{"compound": "lead", "space_group": "#225", "method": "PET-OMat-S (machine-learned potential)", "unit cell volume [Å³]": 130.0, "number of atoms in the cell": 4}